Crystal  Space group  Method  Result
In3Rh2RuMg3  P-62m  r²SCAN  average net Bader charge per Mg atom 1.57 e; average net Bader charge per Ru atom -1.20 e; average net Bader charge per Rh atom -1.67 e; average net Bader charge per In atom -0.06 e
SnAl2Ba3Si  Imm2  r²SCAN  N(EF) including spin-orbit coupling 0.36 per eV per atom